Calculated properties

compound  space group  theory  lattice vibrational entropy at 50 K [J/(mol K)]  lattice vibrational entropy at 100 K [J/(mol K)]  lattice vibrational entropy at 200 K [J/(mol K)]  lattice vibrational entropy at 298 K [J/(mol K)]  lattice vibrational entropy at 600 K [J/(mol K)]  lattice vibrational entropy at 1000 K [J/(mol K)]  measured
monoclinic C8H16Au2N8Zn  C2/m  r2SCAN+rVV10  88  192  368  508  836  1152  -
tetragonal Sn3AuBa  I4mm  DFT (r2SCAN)  50.0  113.5  192.5  241.0  327.5  391.0  -
tetragonal SnMgCu2Te4  I-4  r2SCAN+rVV10  59.2  140.0  256.0  330.4  467.2  568.8  -
tetragonal In3AgP2Se2  P-4m2  r2SCAN+rVV10  57.6  127.2  232.8  304.8  439.2  540.0  -
tetragonal V3S  P4_2/nbc  DFT (r2SCAN)  3.2  18.4  58.4  90.8  155.2  205.2  -
Sr2CoScPO3  P4/nmm  DFT (r2SCAN)  16.0  57.6  139.2  201.6  328.8  427.2  -
orthorhombic GaOCl  Pmmn  r2SCAN+rVV10  5.1  18.6  46.8  69.6  116.7  153.6  -
alpha-BaZn2As2  Pnma  DFT (r2SCAN)  26.0  76.0  148.5  195.5  281.0  344.5  -
trigonal CoZnMgF6  P-31c  r2SCAN+U  9.9  44.1  127.8  198.0  341.1  452.7  -
olivine-type Mn2GeSe4  -  DFT (r2SCAN)  35.0  100.1  198.8  263.9  382.9  471.1  -
orthorhombic CaB2O4  Pbcn  DFT (r2SCAN)  5.6  25.2  67.9  105.0  191.1  268.8  standard entropy 104.85 J/(mol K) (single crystal, 298 K)
rhombohedral OsSr3LiO6  R-3c  DFT (r2SCAN)  16  67  172  255  427  563  -
rhombohedral Mn2Sr3O6  R-3c  r2SCAN+U  12  57  156  239  411  547  -
MgAuGa  P-62m  DFT (r2SCAN)  17.7  46.2  89.1  117.0  168.0  206.1  -
tetragonal AgCsH2  I-42d  DFT (r2SCAN)  29.6  62.0  105.6  135.2  193.2  240.0  -
orthorhombic CdSmCsTe3  Cmcm  r2SCAN+rVV10  66.0  143.4  238.8  297.0  400.2  477.0  -
monoclinic Na2SrMgP2O8  C2/c  DFT (r2SCAN)  17  70  179  269  465  630  -
monoclinic Ba6Te2Se3S  C2/m  r2SCAN+rVV10  98  247  436  552  760  912  -
AgSe2O5  C2/c  r2SCAN+rVV10  24.8  64.0  134.4  191.2  311.2  408.0  -
orthorhombic Ir2S3  Pbcn  DFT (r2SCAN)  6.5  27.5  75.0  113.5  193.5  255.5  standard entropy 97 J/(mol K) (orthorhombic)
tetragonal In2Pt8As  P4/mmm  DFT (r2SCAN)  66  186  351  455  644  783  -
orthorhombic Pt2MgCa2  Immm  DFT (r2SCAN)  25.5  71.0  140.0  186.0  271.0  334.0  -
triclinic Ru7Sr2O18  P-1  DFT (r2SCAN)  32  119  316  497  899  1226  -
triclinic TiAlCa2Si2O9F  P1  DFT (r2SCAN)  10  46  149  243  467  656  -